First-principles data

Calculations on hexagonal Ru(10-10)/tetragonal K2MgH4(001) with r²SCAN+rVV10 (remark: this method failed a lab check: work of separation) yield a work of separation W_sep of 1.04 J m-2.

With r²SCAN+rVV10, we obtain for cubic MgAg(100)/tetragonal AgIn5Se8(001) (remark: this method failed a lab check: work of separation) a work of separation W_sep of 1.38 J m-2.

Calculations on orthorhombic Ag3Sn(001)/hexagonal Zr(10-11) with r²SCAN+rVV10 yield a work of separation W_sep of 2.88 J m-2, a closest atomic contact across the interface of 2.95 Å and a work function of the film minus that of the substrate of 0.56 eV.

Calculations on P63/mmc Ho(10-10) on I41/amd In2S3(001) with r²SCAN+rVV10 (remark: this method failed a lab check: work of separation) yield a work of separation W_sep of 3.04 J m-2.

With r²SCAN+rVV10, we obtain for fcc Co(111)/tetragonal CuAl2(110) a work of separation W_sep of 3.76 J m-2, a closest atomic contact across the interface of 2.42 Å and a work function of the film minus that of the substrate of 0.79 eV.

Calculations on cubic LaAlO3(110)/cubic Y2O3(110) with r²SCAN+rVV10 yield a work of separation W_sep of 1.63 J m-2, a closest atomic contact across the interface of 2.20 Å and an interface dipole of 1.20 eV.

Calculations on Mo(110) on La2SiO5(−101) (X1 oxyorthosilicate structure) with r²SCAN+rVV10 (remark: this method failed a lab check: a work of adhesion's change between two substrates) yield a work of separation W_sep of 1.31 J m-2, a work of adhesion (capped at twice the metal surface energy) of 1.31 J m-2 and a Young's contact angle of 128 °.

Calculations on P-3m1 Ta2C(01-11) on P63/mmc Cr2AlC(0001) with r²SCAN+rVV10 yield a work of separation W_sep of 5.00 J m-2, a closest atomic contact across the interface of 2.17 Å and a work function of the film minus that of the substrate of -0.155 eV.

Calculations on zinc-blende ZnTe(111)B/rhombohedral KErTe2(0001) with r²SCAN+rVV10 yield a work of separation W_sep of 0.723 J m-2, a closest atomic contact across the interface of 2.64 Å and an interface dipole of 4.67 eV.

With r²SCAN+rVV10, we obtain for I41/amd MoB(001) on Pnma BiF3(010) (remark: this method failed a lab check: work of separation) a work of separation W_sep of 1.00 J m-2.

With r²SCAN+rVV10, we obtain for pyrite-type PdAs2(100)/PbFCl-type NdSF(001) (remark: this method failed a lab check: work of separation) a work of separation W_sep of 0.53 J m-2.

Calculations on matlockite-type PbBrF(001)/rock-salt MgO(100) with r²SCAN+rVV10 yield a work of separation W_sep of 0.296 J m-2, a closest atomic contact across the interface of 3.12 Å and an interface dipole of 0.00997 eV.

Calculations on bcc Na(110)/anti-ThCr2Si2-type La2BiO2(103), coincidence cell 2 with r²SCAN+rVV10 yield a work of separation W_sep of 0.796 J m-2, a closest atomic contact across the interface of 2.27 Å and a work function of the film minus that of the substrate of -0.713 eV.

With r²SCAN+rVV10, we obtain for orthorhombic LaFeO3(100)/orthorhombic LaScO3(100) a work of separation W_sep of 2.78 J m-2, a closest atomic contact across the interface of 2.01 Å and an interface dipole of 0.236 eV.

Calculations on cubic CdSe(110)/orthorhombic Ta3N5(001) with r²SCAN+rVV10 yield a work of separation W_sep of 0.800 J m-2, a closest atomic contact across the interface of 2.27 Å and an interface dipole of 0.723 eV.

With r²SCAN+rVV10, we obtain for W(110) on HfSi(111) (FeB structure) a work of separation W_sep of 4.49 J m-2, a work of adhesion (capped at twice the metal surface energy) of 4.49 J m-2, a Young's contact angle of 81 ° and an interface spacing of 1.68 Å.

With r²SCAN+rVV10, we obtain for perovskite YScO3(100)/orthorhombic Rb2S3(100) a work of separation W_sep of 0.97 J m-2, a closest atomic contact across the interface of 2.70 Å and an interface dipole of 0.15 eV.

Calculations on rhombohedral Ga3PO7(11-20)/X1-La2SiO5(010) with r²SCAN+rVV10 yield a work of separation W_sep of 1.74 J m-2, a closest atomic contact across the interface of 1.76 Å and an interface dipole of 0.709 eV.

With r²SCAN+rVV10, we obtain for anti-ThCr2Si2-type La2BiO2(101)/trigonal Ce2N2Se(01-11) (remark: this method failed a lab check: work of separation) a work of separation W_sep of 1.40 J m-2.

With r²SCAN+rVV10, we obtain for monoclinic NbSe3(001)/SiO2(001) [I-42d] (remark: this method failed a lab check: work of separation) a work of separation W_sep of 0.944 J m-2.

With r²SCAN+rVV10, we obtain for cubic Ta3Al2C(100)/bcc W(100) a work of separation W_sep of 6.52 J m-2, a closest atomic contact across the interface of 2.09 Å and a work function of the film minus that of the substrate of -0.0337 eV.

Calculations on Ru(0001) deposited on corundum-type Al2O3(11−20) with r²SCAN+rVV10 (remark: this method failed a lab check: a work of adhesion's change between two substrates) yield a work of separation W_sep of 1.74 J m-2, a work of adhesion (capped at twice the metal surface energy) of 1.74 J m-2 and a Young's contact angle of 118 °.

With r²SCAN+rVV10, we obtain for tetragonal SnO2(110)/tetragonal LuVO4(100) a work of separation W_sep of 1.34 J m-2, a closest atomic contact across the interface of 1.80 Å and an interface dipole of 0.783 eV.

Calculations on hexagonal LaSeF(10-10)/cubic CaS(100) with r²SCAN+rVV10 yield a work of separation W_sep of 0.663 J m-2, a closest atomic contact across the interface of 2.18 Å and an interface dipole of 0.0734 eV.